Within r2SCAN meta-GGA, WTeSe [Pnma] is found to have an atomic volume of 25 Å^3/atom.
TlNbO$_3$ [Pm$\bar{3}$m] was studied in r2SCAN meta-GGA, where its atomic volume equals 13 Å^3/atom.